DFT results

Q: What does GW (G0W0 from r2SCAN) give for pyrite-type GeN2 (-3% strain along [111], no Poisson relaxation)?
A: The calculated minimum vertical band gap is 5.055 eV and the median photon energy hν for optical transitions is 10.65 eV.

Q: What does r²SCAN give for Pt12TiY3 (P4/mmm, No. 123)?
A: The reflectivity at 450 nm is 64 %, the reflectivity at 550 nm is 57 %, the reflectivity at 633 nm is 57 % and the reflectivity at 650 nm is 57 %.